| formula | symmetry | functional | least plasma energy over polarisations [eV] | ratio of the second-greatest to the greatest of the three principal plasma energies | share of sunlight that a flat surface absorbs [%] | transmittance of daylight through a film 10 nm thick [%] | plasmonic quality −ε1/ε2 at 633 nm | reflectance at 633 nm [%] |
|---|---|---|---|---|---|---|---|---|
| TmMg₇Pd₈Sn₈ | F4̄3m | r²SCAN | 5.04 | 1 | 25 | 68 | 3.13 | 85 |